Computed values

When L12 Ni3Fe is calculated with r2SCAN, the unit cell volume is 43.39 Å³ and the number of formula units Z is 1. We ran r2SCAN on Zr3Hf3Ge2Si (P-62m) and found that its cell volume is 176.9 Å³ and its number of formula units Z is 1. When LiSbO3 (R-3) is calculated with SevenNet-l3i5 (machine-learned potential), the volume of the unit cell (hexagonal axes, Z = 6) is 353.0 Å³ and the volume per atom is 11.77 Å³. We ran Stillinger-Weber (force field) on Zn3Hg3Se5Te (P3m1) and found that its cell volume V is 312.6 Å³ and its number of atoms in the cell is 12. When BaScTe2F (P4/mmm) is calculated with r²SCAN+rVV10, the unit cell volume is 139.9 Å³, the number of atoms in the cell is 5 and the volume per atom is 27.99 Å³. We ran GAM on IrCo3Ni (Cm) and found that its unit cell volume (Z = 2) is 120.6 Å³ and its volume per atom is 12.06 Å³. We ran HSE06 on SrCu2SnSb2 (P-3m1) and found that its cell volume (Z = 1) is 149.8 Å³ and its volume per atom is 24.96 Å³. We ran r2SCAN on Ta2Rh2InSb (I-42d) and found that its unit cell volume is 466.1 Å³ and its number of atoms in the cell is 24.